Simulation summary

the RPA on the spins' coupling (on r2SCAN+U's orbitals) run on InCrMo2O6 (R3) finished: lead of parallel spins by the RPA = -182 meV per magnetic atom